Computed values

Formula, Symmetry, System, Functional, a-axis lattice thermal conductivity of a single 100 nm grain [W/mK], b-axis κ_ph within one 100 nm crystallite [W/mK], "Single-grain lattice thermal conductivity κ_l (c axis, 100 nm grain) [W/mK]"
B4O7Zn, "Cmcm, no. 63", T = 300 K, r2SCAN, 10, 10, 13
CaO4Ru, "P-1, no. 2", T = 600 K, r2SCAN, 1.8, 1.5, 1.9